{"formula": "Ba6Y3Cu9O20", "sg": "Pmmm", "xc": "DFT-r2SCAN", "unit-cell volume (38 atoms) [Å³]": 520.2}
{"formula": "La3Pt4ZnCd3", "sg": "Cm", "xc": "DFT-PBEsol", "unit-cell volume (Z = 2) [Å³]": 477.5, "volume per atom [Å³]": 21.70}
{"formula": "Na2HCl", "sg": "R-3m", "xc": "DFT (LDA)", "unit-cell volume (hexagonal axes, 12 atoms) [Å³]": 206.3}
{"formula": "N2PSeTi4", "sg": "P-6m2, hexagonal", "xc": "DFT-PBEsol", "unit-cell volume [Å³]": 98.03, "number of formula units Z": 1}
{"formula": "Rh", "sg": "Fm-3m", "xc": "SCAN+rVV10", "unit-cell volume [Å³]": 53.75, "number of atoms in the cell": 4}
{"formula": "HfS4Sn", "sg": "P-4m2, tetragonal", "xc": "MACE-MPA-0 (machine-learned potential)", "unit-cell volume (6 atoms) [Å³]": 132.5, "volume per atom [Å³]": 22.09}
{"formula": "GeKMg3P4Rb", "sg": "P2, monoclinic", "xc": "DFT-PBEsol", "unit-cell volume (Z = 1) [Å³]": 245.9}
{"formula": "Ni2FeV3(PO4)6", "sg": "P1", "xc": "r²SCAN+U", "unit-cell volume [Å³]": 424.8, "number of formula units Z": 1}
{"formula": "Ag5Ca", "sg": "F-43m, cubic", "xc": "HISS+SOC", "unit-cell volume [Å³]": 494.4, "number of formula units Z": 4, "volume per atom [Å³]": 20.60}
{"formula": "Hg3SeTe2", "sg": "P3m1, trigonal", "xc": "DFT-PBEsol", "unit-cell volume [Å³]": 393.0, "number of atoms in the cell": 12, "volume per atom [Å³]": 32.75}
{"formula": "ferrous aluminate (FeAl2O4)", "sg": "I41/amd, tetragonal", "xc": "r²SCAN+U", "unit-cell volume [Å³]": 271.0, "number of formula units Z": 4}
{"formula": "Ag6CTe", "sg": "P-6m2, hexagonal", "xc": "DFT-PBE", "unit-cell volume (8 atoms) [Å³]": 157.9}
{"formula": "GeS4SeSn4", "sg": "R3m, rhombohedral", "xc": "PET-OMat-S (machine-learned potential)", "unit-cell volume (hexagonal axes) [Å³]": 751.8, "number of formula units Z": 3}
{"formula": "CsCl-type AlPd", "xc": "DFT-HSE06", "unit-cell volume [Å³]": 28.46, "number of atoms in the cell": 2}
{"formula": "Co3O14P4Zn", "sg": "P21/c, monoclinic", "xc": "r²SCAN+U", "unit-cell volume (Z = 2) [Å³]": 469.5, "volume per atom [Å³]": 10.67}
{"formula": "AgHf4N2Sn", "sg": "P-6m2, hexagonal", "xc": "DFT-r2SCAN", "unit-cell volume [Å³]": 130.4, "number of atoms in the cell": 8}